Calculated properties

Task: estimate the OFR2 result for HfNb5CrN7 (space group I4mm).
Answer: magnetic moment 0.21 Bohr magnetons per atom

Q: What does r2SCAN give for ZnIn2GeO6 (space group R3)?
A: The P_sp is 93.6 μC/cm², the ferroelectric switching barrier (upper bound) is 93.0 meV per atom, the upper bound on the polar well depth is 61.7 meV per atom, the upper bound on the ideal switching field is 46.9 MV/cm and the energy of the nonpolar reference structure relative to the polar phase is 61.7 meV per atom.

Task: estimate the LDA result for Nb5MoPt4 (space group P4/mmm).
Answer: calculated band gap 0.00 eV

Q: What does G0W0 with spin-orbit coupling give for Bi2InTaO7 (space group Imma)?
A: The calculated band gap is 3.07 eV.
As measured, Bi2InTaO7 (Fd-3m) has a band gap of 2.81 eV.

Q: What does r2SCAN give for Ta2Cr3Fe (space group R-3m)?
A: The elastic constant C11 is 349 GPa, the elastic constant C12 is 201 GPa, the elastic constant C13 is 151 GPa, the elastic constant C33 is 384 GPa, the elastic constant C44 is 92.1 GPa and the elastic constant C14 is 2.0 GPa.

Q: What does r2SCAN+rVV10 with HSE06 band edges give for a Fe (110)/ScPO4 (100) stack?
A: The electron Schottky barrier is 2.12 eV.

Task: estimate the r2SCAN with HSE06 band edges result for Sn vacancy in ZnSnAsP (space group I212121) (in the growth that favours it most).
Answer: midgap formation energy 1.74 eV

Q: What does r2SCAN + SOC give for ZnMn2O4 (space group I41/a)?
A: The magnetocrystalline anisotropy K is -2.51 MJ/m³ and the magnetocrystalline anisotropy (MCA) is -0.59 meV per magnetic atom.

Q: What does LDA give for TaMoW2 (space group Fm-3m) (remark: doubtful)?
A: The avg. Fermi velocity v_F is 8.100 10⁵ m/s.

Task: estimate the HSE06 result for Zr3Ti2VCu2 (space group C2).
Answer: magnetic moment 0.16 Bohr magnetons per atom

Task: estimate the r2SCAN result for Nb2Sn (space group I4/mmm).
Answer: compression modulus 162 GPa

Task: estimate the r2SCAN result for MgAgAs (space group Pnma).
Answer: solar absorptance of an opaque sample 57 %, daylight transmittance of a 10 nm film 23 %, width of the energy range where the principal components of Re ε differ in sign 0.00 eV and mean imaginary dielectric constant ε₂ due to interband transitions at wavelengths of 800 to 2500 nm 4.2

Q: What does r2SCAN give for Ra2MgTeO6 (space group Fm-3m)?
A: The calculated band gap is 2.56 eV.

Task: estimate the r2SCAN+rVV10 result for Sn4BiSb2 (space group R-3m).
Answer: mean Sn Bader volume 27.3 Å³, mean Bi Bader volume 33.7 Å³ and mean Sb Bader volume 32.2 Å³

Q: What does r2SCAN give for half-Heusler VCoSn (at a temperature of 600 K)?
A: The lattice thermal conductivity is 8.8 W/mK, the lattice thermal conductivity κ_l in the absence of isotopic disorder is 8.9 W/mK, the phonon thermal conductivity κ_ph in grains of size 100 nm is 6.6 W/mK, the lattice contribution to the thermal diffusivity is 3.5 mm²/s, the C_V per unit volume is 2.54 MJ/(m³ K) and the heat-capacity-weighted mean anharmonic linewidth relative to frequency (%) is 1.4.

Q: What does PBEsol give for Ca2Co4B4ON (space group Cmmm)?
A: The frequency of the lowest Γ-point optical mode (negative values denote imaginary frequencies) is 171.6 1/cm.

Q: What does r2SCAN + SOC give for C4H10N3O5P (space group P-1)?
A: The magnitude of the valence-band spin splitting is 0.00 meV, the linear-in-k valence-band spin-splitting parameter is 0.00 eV Å, the spin-orbit-induced spin splitting in the conduction band is 0.00 meV and the spin-splitting coefficient α for conduction electrons is 0.00 eV Å.

Task: estimate the r2SCAN result for SrHgSn (space group P63mc) (-2% uniaxial strain along [0001]).
Answer: frequency of the lowest Γ-point optical mode (negative values denote imaginary frequencies) 48.98 1/cm

Q: What does HSE06 give for LaPd2Sn (space group R-3m)?
A: The E_f is -1.01 eV atom⁻¹.

Q: What does r2SCAN give for CaZn (space group Cmcm)?
A: The compression modulus is 35 GPa.

Q: What does rev-vdW-DF2 give for LiSnSb (space group P3m1)?
A: The E_f is -0.21 eV atom⁻¹.

Q: What does r2SCAN give for Cu3TeF8 (space group C222)?
A: The magnetic moment is 0.08 Bohr magnetons per atom.

Q: What does r2SCAN+rVV10 with HSE06 band edges give for orthorhombic ThS2 (011) on rhombohedral ZnCO3 (10-14)?
A: The valence band lineup (ThS2 measured from ZnCO3) is 2.21 eV and the conduction band lineup (ThS2 measured from ZnCO3) is -1.98 eV.

Task: estimate the r2SCAN+rVV10 result for tetragonal Ni3P (100) grown on chalcopyrite-type CuPN2 (101).
Answer: minimum interfacial distance 1.87 Å and interfacial dipole shift -0.278 eV

Task: estimate the r2SCAN result for ScNi2B2 (space group I4/mmm).
Answer: slope of ln(magnetic moment) vs. ln(volume) 7.50 and bulk modulus (K) 214 GPa

Task: estimate the r2SCAN result for Zn2GaAl5 (space group Cmcm).
Answer: worst-axis ρ_0λ 11.9 ×10⁻¹⁶ Ω m²

Q: What does r2SCAN with HSE06 band edges give for a copper vacancy in Cu2InAlS4 (space group I-42m) (growth conditions most conducive to defect formation)?
A: The E_f(q = 0, E_F = E_VBM) is 0.79 eV and the E_f(q = -1, E_F = E_VBM) is 0.93 eV.

Q: What does PBEsol give for W4AlGe (space group I422) (remark: without LO-TO splitting)?
A: The highest phonon wavenumber at q = 0 (without LO–TO splitting) is 476 1/cm.

Task: estimate the r2SCAN result for TiCu3Si3 (space group C2/m).
Answer: E_f -0.24 eV atom⁻¹

Q: What does r2SCAN+U give for K5Ti2F12 (space group P1)?
A: The magnetic moment is 0.05 Bohr magnetons per atom.

Task: estimate the r2SCAN + SOC result for BiInO2 (space group P63/mmc) (remark: The undoped crystal's own electrons and holes change the coefficient by 10 μV/K or more up to 10²¹ per cm³ at 300 K, up to 10²¹ at 600 K and up to 10²¹ at 900 K, and the second set's often at heavier doping and lower temperature too. Those values, of which some even have their sign reversed, hang on the overlap, and on giving electrons and holes the same relaxation time. r2SCAN can close a real gap).
Answer: Seebeck coefficient S_a of the undoped material at 300 K 1 μV/K, Seebeck coefficient S_a of the undoped material at 600 K 2 μV/K, Seebeck coefficient S_a of the undoped material at 900 K 3 μV/K, undoped c-axis Seebeck coefficient at 300 K -7 μV/K, undoped c-axis Seebeck coefficient at 600 K -16 μV/K and undoped c-axis Seebeck coefficient at 900 K -24 μV/K

Task: estimate the r2SCAN+U result for SrFeF6 (space group P-1).
Answer: electron effective mass along a direction 9° from [110] 1.3 m_0, electron effective mass along a direction 16° from [1−11] 6.0 m_0 and electron effective mass along a direction 7° from [1−1−1] 24 m_0